At the mBEEF level, orthorhombic Sr$_2$AgAuAsPO$_8$ (Amm2) shows a volume of the unit cell (28 atoms) of 421.1 Å³.